DFT results

We ran PBEsol+DMFT on Co4NbPt (#216) and found that its electronic heat capacity coefficient γ is 69.96 mJ/(mol K²).